Computed values

[r2SCAN] ABW-type CsAlSiO4, temp. 300 K: isochoric heat capacity = 1.73 MJ/(m³ K)
[r2SCAN] potassium beryllium phosphate [Pna2_1], temp. 300 K: isochoric heat capacity = 2.11 MJ/(m³ K)
[r2SCAN] Ba2RuH6 [Fm-3m], temp. 300 K: isochoric heat capacity = 1.46 MJ/(m³ K)
[r2SCAN] yttrium metaphosphate [C222_1], temp. 300 K: isochoric heat capacity = 2.06 MJ/(m³ K)
[r²SCAN+rVV10] AuSeO4 [P-1], temp. 300 K: isochoric heat capacity = 2.03 MJ/(m³ K)
[r2SCAN] sodium metaphosphate [P-1], temp. 300 K: isochoric heat capacity = 2.22 MJ/(m³ K)
[r2SCAN] K2SrV4O12 [P4/nbm], temp. 300 K: isochoric heat capacity = 1.87 MJ/(m³ K)